Calculated properties

Ti4Bi2Sb5As [Amm2]; DFT (r2SCAN); cell volume V 521.9 Å³; number of formula units Z 2